compound, symmetry, theory, remark, result
GeSn, #51, TPSS, -, volume of the unit cell 118.8 Å³; number of formula units Z 2
Zr2RuIn, #123, PET-OMat-S (machine-learned potential), -, cell volume 80.65 Å³; number of formula units Z 1; volume per atom 20.16 Å³
NaInTe2, I4/mcm, DFT (PBE), -, cell volume V (Z = 4) 515.4 Å³; volume per atom 32.21 Å³
Sr3Hg, #225, DFT (PBE), doubtful, volume of the unit cell 652.0 Å³; number of atoms in the cell 16
Y2Ni2GeSi, #187, PET-OMat-S (machine-learned potential), -, unit cell volume 109.1 Å³; number of atoms in the cell 6; volume per atom 18.18 Å³
perovskite KCoF3, Pm-3m, RPBE, -, cell volume 74.15 Å³; number of atoms in the cell 5
cubic lanthanum titanium trioxide, #221, r2SCAN meta-GGA, -, volume of the conventional unit cell (5 atoms) 60.85 Å³
Sr4SnTe5, R-3m, MACE-MPA-0 (machine-learned potential), -, "unit cell volume (hexagonal axes, 30 atoms) 1112 Å³"
matlockite-type lead fluorobromide, -, PBE0, -, unit cell volume 137.6 Å³; number of atoms in the cell 6
MgCdSSe, #186, SCAN, -, cell volume (8 atoms) 203.6 Å³
CdMnSe2, Pm, PBE+U, -, unit-cell volume (4 atoms) 113.5 Å³
tantalum dioxychloride (TaO2Cl), #63, r²SCAN+rVV10, -, unit cell volume (16 atoms) 252.3 Å³
TaRhP, #189, r2SCAN meta-GGA, -, unit cell volume (Z = 3) 127.8 Å³
Ga8O5(BO4)(BO3)3, #8, r2SCAN meta-GGA, -, volume of the unit cell 678.0 Å³; number of formula units Z 2
Ga2Se2Te, #160, r²SCAN+rVV10, -, "unit cell volume (hexagonal axes, 15 atoms) 353.5 Å³"
Y2S2Se, #71, r2SCAN meta-GGA, -, volume of the conventional unit cell 276.3 Å³; number of atoms in the cell 10
Mg4SnSiO8, #216, rigid-ion Morse (force field), -, volume of the unit cell 603.1 Å³; number of formula units Z 4
B6N3AsP2, #157, DFT (PBE), -, unit cell volume (Z = 1) 110.1 Å³; volume per atom 9.178 Å³
Ba2Zn2In, #15, DFT (PBEsol), -, volume of the unit cell 586.3 Å³; number of atoms in the cell 20
VFe2Al, Fm-3m, r2SCAN meta-GGA, -, unit cell volume 181.0 Å³; number of atoms in the cell 16; volume per atom 11.32 Å³
HgTaO3, #98, r2SCAN meta-GGA, -, cell volume V (Z = 8) 607.2 Å³; volume per atom 15.18 Å³
KCu2FeCl6, #2, r²SCAN+U+rVV10, -, cell volume V 443.2 Å³; number of atoms in the cell 20
WMoO6, P1, r2SCAN meta-GGA, -, unit cell volume 215.7 Å³; number of formula units Z 2
Cd4Se3Te, #160, HSE06 hybrid DFT, -, volume of the unit cell (hexagonal axes) 732.1 Å³; number of atoms in the cell 24; volume per atom 30.51 Å³
SnCd4SeTe4, #160, DFT-LDA, -, "volume of the unit cell (hexagonal axes, 30 atoms) 771.8 Å³"
lithium beryllium silicate (Li2BeSiO4), #82, r2SCAN meta-GGA, -, unit cell volume 140.2 Å³; number of formula units Z 2
hcp terbium, -, HSE06+D3, -, unit cell volume 62.48 Å³; number of atoms in the cell 2
rubidium chloride (RbCl), #194, r2SCAN meta-GGA, -, volume of the conventional unit cell 144.1 Å³; number of atoms in the cell 4
Ag3TiAl4, #123, HSE06 hybrid DFT, -, cell volume V (Z = 1) 131.9 Å³
Sc6Ni2Ru, #140, r2SCAN meta-GGA, -, cell volume (36 atoms) 691.9 Å³
Ir2GeSi2, #139, DFT (PBEsol), -, cell volume V (10 atoms) 158.0 Å³
MgHfPd2, Fm-3m, rSCAN, -, unit cell volume 270.1 Å³; number of atoms in the cell 16